{"compound": "MgGeO3", "space_group": "P21/m, #11", "system": "holes", "method": "HSE06 with spin–orbit coupling", "Seebeck coefficient α for a doping density of 1e+18/cm³ at 900 K [μV/K]": 886, "Seebeck coefficient α for a doping density of 1e+19/cm³ at 900 K [μV/K]": 688, "Seebeck coefficient α for a doping density of 1e+20/cm³ at 900 K [μV/K]": 489, "Seebeck coefficient α for a doping density of 1e+21/cm³ at 900 K [μV/K]": 292}
{"compound": "Cs2PdI6", "space_group": "Fm-3m", "method": "r²SCAN+rVV10", "mean Bader basin volume V_Bader of Cs [Å³]": 37.5, "mean Bader basin volume V_Bader of Pd [Å³]": 16.4, "mean Bader basin volume V_Bader of I [Å³]": 44.7}
{"compound": "Tc2KCl11", "space_group": "P-1, #2", "method": "r²SCAN+rVV10", "Tc 4d projected DOS at the Fermi level (states/eV per Tc atom)": 1.36, "Cl 3p projected DOS at the Fermi level (states/eV per Cl atom)": 0.39}
{"compound": "Os on AlGaN2(0001)", "method": "r²SCAN", "specific interfacial energy [J/m2]": 2.93}